Calculated properties

Q: What does r²SCAN give for δ-TiCu (space group P4/mmm, #123)?
A: The unit cell volume (2 atoms) is 28.04 Å³.

Q: What does r²SCAN give for MgAg6Sn (space group P4/mmm)?
A: The unit cell volume (Z = 1) is 144.8 Å³.

Task: estimate the SevenNet-0+D3(BJ) (machine-learned potential) result for rhombohedral K2Sn2O3 (space group R-3m, #166).
Answer: unit cell volume (hexagonal axes) 442.1 Å³ and number of formula units Z 3

Q: What does PET-MAD-S 1.6 (machine-learned potential) give for NbInF3 (space group Pm-3m, #221)?
A: The unit cell volume (5 atoms) is 82.06 Å³.

Q: What does HSE give for AgCoZnGa (space group F-43m)?
A: The unit cell volume is 236.4 Å³, the number of formula units Z is 4 and the volume per atom is 14.77 Å³.

Task: estimate the SevenNet-l3i5 (machine-learned potential) result for Mg3FeO4 (space group Pm-3m, #221) (remark: not the ground state).
Answer: unit cell volume 78.65 Å³ and number of atoms in the cell 8

Task: estimate the PET-OMAD-S (machine-learned potential) result for ZrMoSiGe (space group Pmm2) (remark: doubtful: it relaxed to a cell whose proportions differ from the given one's by over 8%).
Answer: unit cell volume 135.8 Å³ and number of formula units Z 2

Q: What does r²SCAN give for Zr3Be4Si2 (space group P-3m1)?
A: The unit cell volume (Z = 1) is 127.7 Å³.

Q: What does DFT-LDA give for Zr2CoAl8 (space group P4/mmm, #123)?
A: The unit cell volume (Z = 1) is 174.0 Å³.

Task: estimate the r²SCAN result for CuGa8(BF4)7F4 (space group P1, #1).
Answer: unit cell volume (Z = 1) 724.3 Å³

Q: What does r²SCAN give for HfNbN2 (space group R-3m, #166)?
A: The unit cell volume (hexagonal axes, Z = 3) is 134.4 Å³.

Q: What does PBE+D3(BJ) give for white tin (tin)?
A: The unit cell volume is 108.7 Å³, the number of atoms in the cell is 4 and the volume per atom is 27.17 Å³.

Q: What does SevenNet-l3i5 (machine-learned potential) give for Zr2TaSi9C12 (space group P31m, #157)?
A: The unit cell volume is 283.4 Å³, the number of formula units Z is 1 and the volume per atom is 11.81 Å³.

Q: What does r²SCAN give for ordered Ta0.625Nb0.375 (space group P4/mmm, #123)?
A: The unit cell volume is 144.5 Å³, the number of atoms in the cell is 8 and the volume per atom is 18.06 Å³.

Task: estimate the PET-OMAD-S (machine-learned potential) result for ordered TiIn0.25Al0.75 (space group Cmmm, #65).
Answer: unit cell volume 262.9 Å³, number of atoms in the cell 16 and volume per atom 16.43 Å³

Q: What does GGA-PBE give for NbPbS2 (space group P63/mmc, #194)?
A: The unit cell volume (8 atoms) is 180.5 Å³.

Q: What does GGA-PBEsol give for Hf2MoIn (space group Cmmm, #65)?
A: The unit cell volume is 155.6 Å³, the number of formula units Z is 2 and the volume per atom is 19.45 Å³.

Task: estimate the r²SCAN result for TaVW2 (space group Pmmm).
Answer: unit cell volume 63.10 Å³ and number of atoms in the cell 4

Q: What does GGA-PBEsol give for Mg4Te7O (space group R3, #146)?
A: The unit cell volume (hexagonal axes) is 939.9 Å³ and the number of atoms in the cell is 36.

Task: estimate the PET-MAD-S 1.6 (machine-learned potential) result for Zr4Si3Ge5 (space group Cm, #8).
Answer: unit cell volume 426.9 Å³ and number of formula units Z 2

Q: What does r²SCAN give for Zn2O(CN2) (space group P-4m2)?
A: The unit cell volume (Z = 1) is 74.64 Å³.

Q: What does r²SCAN give for La2AlTe (space group P4/mmm)?
A: The unit cell volume (4 atoms) is 135.1 Å³ and the volume per atom is 33.78 Å³.

Q: What does r²SCAN give for RhPt3 (space group I4/mmm, #139)?
A: The unit cell volume is 119.8 Å³ and the number of atoms in the cell is 8.

Q: What does r²SCAN give for YMg3Rh4 (space group P4/mmm)?
A: The unit cell volume is 128.4 Å³, the number of atoms in the cell is 8 and the volume per atom is 16.05 Å³.

Task: estimate the vdW-DF-cx result for InAsSe (space group Pnma, #62).
Answer: unit cell volume 309.7 Å³ and number of formula units Z 4

Q: What does SevenNet-l3i5 (machine-learned potential) give for CrMn2GaN (space group Pmm2, #25)?
A: The unit cell volume is 109.2 Å³, the number of atoms in the cell is 10 and the volume per atom is 10.92 Å³.

Task: estimate the BEEF-vdW result for Au3Sn (space group Fm-3m, #225).
Answer: unit cell volume 329.5 Å³ and number of formula units Z 4

Q: What does GGA-PBEsol give for Y3RhAg2Ga3 (space group P-62m, #189)?
A: The unit cell volume (Z = 1) is 178.4 Å³.

Q: What does GFN1-xTB (tight binding) give for ordered Si0.5Sn0.125Ge0.375 (space group P-43m, #215)?
A: The unit cell volume is 191.8 Å³ and the number of atoms in the cell is 8.

Task: estimate the r²SCAN+rVV10 result for Li2Ag4PbBr8 (space group P-3m1, #164).
Answer: unit cell volume 1112 Å³ and number of formula units Z 3

Q: What does PET-OMat-S (machine-learned potential) give for Pt5InP (space group P4/mmm, #123)?
A: The unit cell volume is 113.0 Å³ and the number of atoms in the cell is 7.

Q: What does HSE give for Ti2TaC3 (space group P-3m1, #164)?
A: The unit cell volume is 62.04 Å³ and the number of atoms in the cell is 6.